{"formula": "NbHfS₄", "sg": "P2/m", "xc": "HSE06+D3(BJ)", "formation enthalpy [eV/atom]": -1.49}
{"formula": "ordered BaIn₀.₅Ga₃.₅", "sg": "P-4m2", "xc": "r²SCAN", "formation enthalpy [eV/atom]": -0.50}
{"formula": "AlFeRuHf", "sg": "F-43m", "xc": "HSE06", "formation enthalpy [eV/atom]": -0.38}
{"formula": "Sn₆Fe₄Ca", "sg": "I-42m", "xc": "r²SCAN", "formation enthalpy [eV/atom]": 0.01}
{"formula": "WZrGeSi₃", "sg": "P4mm", "xc": "r²SCAN", "formation enthalpy [eV/atom]": -0.23}
{"formula": "Ca₀.₅Sr₀.₅SnO₃", "sg": "Pnma", "case": "random substitutional alloy", "xc": "r²SCAN", "formation enthalpy [eV/atom]": -2.48}
{"formula": "Ca2MnSe3", "sg": "Cmcm", "case": "spins ferromagnetic", "xc": "BLYP", "remark": "doubtful: it includes the strain energy of another functional's geometry", "formation enthalpy [eV/atom]": -1.59}
{"formula": "FeMnBi₃Sb₃O₁₄", "sg": "R-3m", "xc": "r²SCAN", "remark": "not the ground state", "formation enthalpy [eV/atom]": -1.57}
{"formula": "CuTbCaSe₃", "sg": "Cmcm", "xc": "r²SCAN", "formation enthalpy [eV/atom]": -1.74}
{"formula": "BaEu2ZnO5", "sg": "Pnma", "xc": "revPBE", "formation enthalpy [eV/atom]": -2.30}
{"formula": "antifluorite ReK₂Cl₆", "xc": "LDA", "remark": "not the ground state; doubtful: it includes the strain energy of another functional's geometry", "formation enthalpy [eV/atom]": -1.44, "lab value": "formation enthalpy -1310.4 kJ/mol (298 K)"}
{"formula": "CaGe₂F₆", "sg": "C2/c", "xc": "r²SCAN", "formation enthalpy [eV/atom]": -2.87}
{"formula": "Nb3Tc", "sg": "P4/mmm", "xc": "r²SCAN", "formation enthalpy [eV/atom]": -0.23}
{"formula": "La2NS", "sg": "I4/mcm", "xc": "r²SCAN", "formation enthalpy [eV/atom]": -1.71}
{"formula": "LaAu3Ga3", "sg": "Pmmn", "xc": "r²SCAN", "formation enthalpy [eV/atom]": -0.61}
{"formula": "Al₂La₁₃", "sg": "P-1", "xc": "r²SCAN", "formation enthalpy [eV/atom]": -0.10}
{"formula": "Pd₂La₃O₇", "sg": "I4/mmm", "xc": "PBEsol", "formation enthalpy [eV/atom]": -2.20}
{"formula": "Ir₂La", "sg": "Fd-3m", "xc": "LDA", "formation enthalpy [eV/atom]": -0.70}
{"formula": "Ga₂ZnPo₄", "sg": "P-42m", "xc": "r2SCAN+rVV10", "formation enthalpy [eV/atom]": -0.23}
{"formula": "KH₂PO₄", "sg": "P2/c", "xc": "r²SCAN", "formation enthalpy [eV/atom]": -1.93, "lab value": "KH2PO4 (I-42d): formation enthalpy -1569 kJ/mol (298 K)"}
{"formula": "NiCo₂Ge₂", "sg": "R3m", "xc": "RPA@PBEsol", "remark": "doubtful: it includes the strain energy of another functional's geometry", "formation enthalpy [eV/atom]": -0.01}
{"formula": "La₂MgSiO₆", "sg": "R-3", "xc": "rev-vdW-DF2", "remark": "doubtful: it includes the strain energy of another functional's geometry", "formation enthalpy [eV/atom]": -3.42}
{"formula": "Ca₃Ge₃V₂O₁₂", "sg": "P-1", "xc": "r2SCAN+U", "formation enthalpy [eV/atom]": -2.66}
{"formula": "Ni₂Gd₂GeSi", "sg": "P-6m2", "xc": "PBEsol", "formation enthalpy [eV/atom]": -0.78}